Simulation summary

- AgIn4AlTe8 (P-42m): r2SCAN+rVV10 root mean square atomic displacement (Te, ∥ c, 298 K) 0.124 Å, rms thermal displacement of Te atoms normal to the c axis at 298 K 0.132 Å
- PNBrCl (Cm), 2/2 SL: evGW@r2SCAN calculated energy band gap 7.28 eV